Formula, Symmetry, Method, Remark, Computed min. direct gap [eV]
AuSbO2, P63/mmc, LAK, doubtful: the gap is so narrow that the bands may be crossed or inverted, 1.533